Calculated properties

the WPd3 (112) surface [I4/mmm, no. 139] was studied in r²SCAN, where its work function φ equals 5.0 eV.

The (001) surface of YbNi4P2 [P42/mnm] (5.3 Å film) was studied in PBEsol, where its work function φ equals 4.1 eV.

Within HSE12s, the (11-20) surface of Pd2NiGe4 [R-3m] (7.7 Å film) is found to have a work function φ of 4.7 eV.

Within PBEsol, the B1 CeSb (001) surface (12.5 Å thick) is found to have a work function φ of 3.7 eV.

Within r²SCAN, the Y3Pt2Si2 (021) surface [Cmcm, no. 63] (Pt-terminated, with Y beneath) is found to have a work function φ of 3.0 eV.

The (11-20) surface of Zr6RuTe2 [P-62m] (ending in 2 Zr over RuTe2) was studied in r²SCAN, where its work function φ equals 3.1 eV.

The (001) surface of YIrO5 [C2/c] (ending in YO over O) was studied in r²SCAN, where its work function φ equals 4.0 eV.

Within r²SCAN, the eta-TiNi3 (10-10) surface [P6_3/mmc, no. 194] (terminated by 2 Ni, with Ti2Ni2 beneath) is found to have a work function φ of 4.9 eV.